Simulation summary

SrHf18C4N17 (space group C2/m, #12)
functional: r2SCAN meta-GGA
elastic shear modulus: 96 GPa
E-modulus: 242 GPa

SrMo0.25Cr0.75O4 (space group I41/a), random alloy
functional: HSE06 hybrid DFT
theoretical band gap: 3.97 eV

wurtzite AlN (space group P63mc), interstitial H next to interstitial N
functional: HSE06 hybrid DFT
remark: H_i–N_i(-4) may not be converged
(−2/−4) defect level above the top of the valence band: 5.40 eV
(−2/−4) defect level below the bottom of the conduction band: 0.20 eV

TbH2Br (space group R-3m), electrons
functional: r²SCAN with spin–orbit coupling
thermopower at room temperature for a doping level of 1e+18 cm⁻³: -624 uV/K
thermopower at room temperature for a doping level of 1e+19 cm⁻³: -427 uV/K
thermopower at room temperature for a doping level of 1e+20 cm⁻³: -240 uV/K
thermopower at room temperature for a doping level of 1e+21 cm⁻³: -102 uV/K